{"formula": "BeGeN2", "sg": "I-42d", "xc": "DFT-r2SCAN", "remark": "without LO-TO splitting", "highest zone-center phonon [cm⁻¹]": 786}
{"formula": "MgPd2Ag", "sg": "P4/mmm", "xc": "AM05", "elastic Debye temperature [K]": 292.3}
{"formula": "AlGa2PAs2", "sg": "Cm, No. 8", "xc": "DFT-HSE06", "computed band gap [eV]": 2.12}
{"formula": "UCdPb2O8", "sg": "Pmmm, No. 47", "xc": "DFT-r2SCAN", "formation energy [eV per atom]": -1.76}
{"formula": "ErRu2Ge2", "sg": "I4/mmm", "xc": "DFT-r2SCAN", "states at the Fermi level per eV per atom of its element (Er 5d)": 0.47, "states at the Fermi level per eV per atom of its element (Ru 4d)": 0.57, "states at the Fermi level per eV per atom of its element (Ge 4s)": 0.030, "states at the Fermi level per eV per atom of its element (Ge 4p)": 0.16}
{"formula": "Ti4InCuSe8", "sg": "R3m, No. 160", "xc": "r2SCAN shifted to the HSE06 gap", "refractive index at 589 nm (across c)": 3.35, "refractive index at 589 nm (along c)": 2.98}
{"formula": "HfPbBr6", "sg": "C2/m, No. 12", "xc": "r2SCAN shifted to the HSE06 gap+SOC", "refractive index at 589 nm (along b)": 2.14, "refractive index at 589 nm (at 22° from c)": 2.31, "refractive index at 589 nm (at 38° from a)": 2.38}
{"formula": "NbS2I2", "sg": "C2/m, No. 12", "xc": "r2SCAN+rVV10", "electron mass within layers [m_e]": 0.81, "electron density of states mass [m_e]": 1.1, "effective density of conduction states at 300 K [per cm³]": 2.8e+19, "distance to the next conduction band [eV]": 0.53, "hole mass [m_e]": 2.3, "hole mass within layers [m_e]": 2.1}